Calculated properties

NaYI4 (P2/m) | r²SCAN+rVV10 | NN Y–I separation: 2.99 Å | NN Na–I separation: 3.14 Å
BaYbAgS3 (C2/m) | DFT (r2SCAN) | NN Ag–S separation: 2.57 Å | NN Yb–S separation: 2.75 Å | NN Ba–S separation: 3.08 Å
Li2AuPS4 (I-4) | DFT (r2SCAN) | NN P–S separation: 2.06 Å | NN Li–S separation: 2.41 Å | NN Au–S separation: 2.49 Å
SrY2Te4 (P2/m) | r²SCAN+rVV10 | NN Y–Te separation: 3.03 Å | NN Sr–Te separation: 3.25 Å
AgGa4Bi (C2/m) | DFT (r2SCAN) | closest Ga–Ga contact distance: 2.55 Å | NN Ag–Ga separation: 2.62 Å | NN Ga–Bi separation: 2.83 Å
Sr3TeO6 (P-1) | DFT (r2SCAN) | NN Te–O separation: 1.89 Å | NN Sr–O separation: 2.35 Å
C13H19N3S2 (P-1) | r²SCAN+rVV10 | NN H–N separation: 1.03 Å | NN C–H separation: 1.08 Å | NN C–N separation: 1.30 Å | closest C–C contact distance: 1.37 Å | NN C–S separation: 1.67 Å
K2AgTaTe4 (Fddd) | r²SCAN+rVV10 | NN Ta–Te separation: 2.62 Å | NN Ag–Te separation: 2.79 Å | NN K–Te separation: 3.64 Å
VMnFe (P3m1) | DFT (r2SCAN) | NN V–Fe separation: 2.47 Å | NN V–Mn separation: 2.50 Å | closest Fe–Fe contact distance: 2.52 Å | NN Mn–Fe separation: 2.53 Å
CoU2S5 (C2/c) | DFT (r2SCAN) | NN Co–S separation: 2.34 Å | NN U–S separation: 2.67 Å
Mg2Si (P-62m) | DFT (r2SCAN) | NN Mg–Si separation: 2.65 Å
C10H14AuF3N5O2P (P-1) | r²SCAN+rVV10 | NN Au–N separation: 2.07 Å
KAs (P212121) | r²SCAN+rVV10 | closest As–As contact distance: 2.48 Å | NN K–As separation: 3.28 Å
Zr2Fe3Co (R-3m) | DFT (r2SCAN) | NN Fe–Co separation: 2.50 Å | NN Zr–Fe separation: 2.92 Å
Mo3Rh5 (Cmmm) | DFT (r2SCAN) | NN Mo–Rh separation: 2.71 Å | closest Rh–Rh contact distance: 2.71 Å
Tl2P2S6 (Immm) | DFT (r2SCAN) | NN P–S separation: 1.98 Å | NN Tl–S separation: 3.36 Å
K4Rh3IrO8 (R-3m) | DFT (r2SCAN) | NN Rh–O separation: 2.08 Å | NN Ir–O separation: 2.09 Å | NN K–O separation: 2.63 Å
BaAgGa2Si (Imm2) | DFT (r2SCAN) | NN Ga–Si separation: 2.56 Å | NN Ag–Si separation: 2.66 Å | NN Ba–Ga separation: 3.43 Å
RbPdAsS4 (I4/mcm) | r²SCAN+rVV10 | NN As–S separation: 2.18 Å | NN Pd–S separation: 2.34 Å | NN Rb–S separation: 3.42 Å
MgTiTeO6 (P-31c) | DFT (r2SCAN) | NN Te–O separation: 1.92 Å | NN Ti–O separation: 1.96 Å | NN Mg–O separation: 2.17 Å
Cu2Mn3TiS8 (R-3m) | DFT (r2SCAN) | NN Cu–S separation: 2.25 Å | NN Mn–S separation: 2.42 Å | NN Ti–S separation: 2.43 Å
La2Ru2Zn (Immm) | DFT (r2SCAN) | NN Ru–Zn separation: 2.61 Å | NN La–Ru separation: 2.92 Å
FeP3O9 (Cc) | r²SCAN+U | NN P–O separation: 1.48 Å | NN Fe–O separation: 1.97 Å
Sc3PdCu2Al3 (P-62m) | DFT (r2SCAN) | NN Pd–Al separation: 2.55 Å | NN Cu–Al separation: 2.63 Å | NN Sc–Cu separation: 2.77 Å
BaAgCu2Cl6 (P-1) | r²SCAN+rVV10 | NN Cu–Cl separation: 2.29 Å | NN Ag–Cl separation: 2.64 Å | NN Ba–Cl separation: 3.09 Å
Cs3Ag2PuBr9 (P-3m1) | r²SCAN+rVV10 | NN Ag–Br separation: 2.69 Å | NN Pu–Br separation: 2.78 Å | NN Cs–Br separation: 3.73 Å
NiPtSn (P21/m) | DFT (r2SCAN) | NN Ni–Sn separation: 2.57 Å | NN Pt–Sn separation: 2.67 Å
Na3ScAl2Se6 (C2/m) | DFT (r2SCAN) | NN Al–Se separation: 2.59 Å | NN Sc–Se separation: 2.71 Å | NN Na–Se separation: 2.91 Å
Na2TiSe3 (P21/m) | DFT (r2SCAN) | NN Ti–Se separation: 2.38 Å | NN Na–Se separation: 2.90 Å
TlIn(SeO4)2 (C2/m) | DFT (r2SCAN) | NN Se–O separation: 1.61 Å | NN In–O separation: 2.13 Å | NN Tl–O separation: 2.94 Å
Ca3C3Cl2 (Cmcm) | DFT (r2SCAN) | closest C–C contact distance: 1.33 Å | NN Ca–C separation: 2.48 Å | NN Ca–Cl separation: 2.76 Å
CeCuBr6 (C2/m) | r²SCAN+rVV10 | NN Cu–Br separation: 2.47 Å | NN Ce–Br separation: 2.72 Å